Simulation summary

Task: estimate the r2SCAN result for Bi₂Cu₅B₄O₁₄ [No. 2] (at T = 300 K).
Answer: heat capacity at constant volume (C_v) 2.36 MJ/(m³ K)